Au3ScY2 [No. 123] / r²SCAN / states at the Fermi level: 0.56 per eV per atom
O2Te [No. 152] / HSE06 / net moment: 0.00 μB per atom
Cl4STl6 [No. 128] / r2SCAN+rVV10 and r2SCAN / strongest infrared line: 90 cm-1 / strongest infrared line's intensity: 1180 km/mol / total infrared intensity: 3001 km/mol / highest polar longitudinal frequency: 242 cm-1
HgMgS3Zn [No. 156] / r²SCAN / mean electron mass: 0.15 electron masses